Simulation summary

| crystal | space group | system | method | result |
|---|---|---|---|---|
| TiNb2Co2NiSi3(101) slab | Pnma, no. 62 | non-spin-polarized | DFT-r2SCAN | work function 4.0 eV |
| Mo2GeB | P6_3/mmc, no. 194 | - | DFT-r2SCAN | bulk modulus 222 GPa |
| Ba4CaZr5O15 | P4/mmm, no. 123 | - | DFT-r2SCAN | energy above hull 40 meV/atom; cohesive energy 6.81 eV/atom; density 5.82 g/cm³ |
| NbRuPd | C2/m, no. 12 | - | DFT-r2SCAN | interband ε2 (3 eV) 30; interband ε2 (5 eV) 10 |